{"compound": "triclinic C16H10N4O4", "space_group": "P-1", "method": "r2SCAN+rVV10 shifted to the HSE06 gap", "refractive index at long wavelengths": 1.77, "electronic permittivity": 3.14, "refractive index at 589 nm": 1.83, "birefringence at long wavelengths": 0.356, "birefringence at 589 nm": 0.407, "Abbe number": 18}
{"compound": "a-SiO2-Al2O3-CaO (molar ratio 64.7:19.8:15.6)", "method": "r2SCAN+rVV10", "remark": "a learned potential made the glass; the cells have voids; this method failed its lab check; its conductivities tend to be low", "Allen-Feldman thermal conductivity (100 K) [W/(m K)]": 0.448, "Allen-Feldman thermal conductivity (150 K) [W/(m K)]": 0.628, "Allen-Feldman thermal conductivity (200 K) [W/(m K)]": 0.753, "Allen-Feldman thermal conductivity (250 K) [W/(m K)]": 0.843, "Allen-Feldman thermal conductivity (400 K) [W/(m K)]": 1.00, "Allen-Feldman thermal conductivity (500 K) [W/(m K)]": 1.06}
{"compound": "orthorhombic PtF4 (platinum tetrafluoride)", "space_group": "Fdd2", "system": "F interstitial, in the growth regime where the defect forms most readily", "method": "r2SCAN with HSE06 band edges", "formation energy with Fermi level in mid gap [eV]": 2.08}
{"compound": "CuI", "space_group": "P-3m1", "system": "electrons", "method": "HSE06+SOC", "highest power factor over relaxation time (with a coefficient of at least 100 microvolt per K, 600 K) [×10¹⁰ W/(m K² s)]": 5.8}